{"compound": "BaGeO5Sn", "space_group": "C2/c", "method": "hybrid DFT (HSE06)", "calculated direct gap E_g^dir [eV]": 4.17, "calculated E_gap with SO coupling [eV]": 4.06, "calculated lowest direct energy gap with spin–orbit effects [eV]": 4.17}